r²SCAN gives Ti3Mo2C3N2 in P63/mmc an α_V/3 at 300 K (r2SCAN, full QHA) of 6.0 ppm/K and a percentage of the positive CTE contribution offset by negative-Grüneisen modes at 300 K (r2SCAN) of 0.00 %.